Formula; Space group; Functional; Result
LuZrSb; I4/mmm; r²SCAN; unit cell volume (Z = 4) 292.3 Å³
Li2ZnGeTe4; I-42m; HSE; "volume of the conventional unit cell 472.2 Å³; number of atoms in the cell 16"
Ca4TiGe3O12; R-3; r²SCAN; unit cell volume (hexagonal axes, Z = 6) 1405 Å³
Rb2SeBr2F4; I4/mmm; r²SCAN+rVV10; "cell volume 449.6 Å³; number of formula units Z 2"
LiGaAl2O2N2; P2_1; HSE; unit cell volume (32 atoms) 335.4 Å³
CdPbAs2; I-42d; r²SCAN+rVV10+SOC; cell volume V (Z = 4) 470.3 Å³
NiRu; P4/mmm; MACE-MPA-0 (machine-learned potential); volume of the conventional unit cell (2 atoms) 24.92 Å³
PbZn2PI3; Pm; r²SCAN+rVV10; "conventional cell volume 232.0 Å³; number of formula units Z 1"
GaAlN2; Pmmn; MACE-MPA-0 (machine-learned potential); "cell volume 72.55 Å³; number of atoms in the cell 8"
Mg2CdZnTe4; C2; r²SCAN; "unit cell volume 1047 Å³; number of formula units Z 4; volume per atom 32.73 Å³"
InGaAlP3; P3m1; MACE-MPA-0 (machine-learned potential); "unit cell volume 136.2 Å³; number of formula units Z 1"
BaSrGe4; P2/m; GGA-PBEsol; "unit cell volume 156.2 Å³; number of formula units Z 1; volume per atom 26.03 Å³"
Y6CoNiTe2; Pm; GGA-PBEsol; "unit cell volume 248.7 Å³; number of formula units Z 1; volume per atom 24.87 Å³"
TaNbC2; C2/c; GGA-PBEsol; "unit cell volume 351.6 Å³; number of formula units Z 8"
ZnGa6SiN8; P-42m; PET-OMat-S (machine-learned potential); unit cell volume (Z = 1) 183.8 Å³
PbSnF2; P6_3/mmc; r²SCAN+rVV10; "conventional cell volume (8 atoms) 200.7 Å³; volume per atom 25.09 Å³"
FeNi7; Fm-3m; r²SCAN; "unit cell volume 341.8 Å³; number of formula units Z 4; volume per atom 10.68 Å³"
half-Heusler TiNiSn; -; BLYP; "cell volume V 219.4 Å³; number of atoms in the cell 12; volume per atom 18.28 Å³"
TbFe3(BO3)4; P3_121; r²SCAN+U; "conventional cell volume 596.4 Å³; number of formula units Z 3; volume per atom 9.940 Å³"
MgSnN2; Pna21; GGA-PBEsol; "unit cell volume 222.9 Å³; number of atoms in the cell 16; volume per atom 13.93 Å³"
Cr4SiSe8; F-43m; r²SCAN; "unit cell volume (Z = 4) 1129 Å³; volume per atom 21.72 Å³"
BaZnGeS4; P21/m; GGA-PBEsol; "volume of the conventional unit cell 334.0 Å³; number of atoms in the cell 14"
Cd2Zn3S2Se3; Cm; N12; "unit cell volume 467.7 Å³; number of atoms in the cell 20"
Ba2Mg2SeS3; Cm; r²SCAN+rVV10; "unit cell volume 426.9 Å³; number of formula units Z 2"
Hf2MnSi2; P4/mbm; r²SCAN; "conventional cell volume (Z = 2) 163.4 Å³; volume per atom 16.34 Å³"
alpha-B6O; -; PBEsol+D3(BJ); conventional cell volume (hexagonal axes, Z = 6) 302.1 Å³
TaNi6In; P63/mmc; r²SCAN+rVV10; conventional cell volume (Z = 2) 193.0 Å³
rock-salt HfN; Fm-3m; GGA-PBEsol; volume of the unit cell (8 atoms) 90.93 Å³
Co2GaGe; Fm-3m; r²SCAN; "cell volume V (Z = 4) 189.3 Å³; volume per atom 11.83 Å³"
ScCrTa2O8; Imm2; HSE; "cell volume V 271.9 Å³; number of formula units Z 2"
Ag4In4Se5S3; P1; HSE; "volume of the unit cell 430.8 Å³; number of formula units Z 1"
YAl2S3; P-3m1; TM; unit cell volume (6 atoms) 104.8 Å³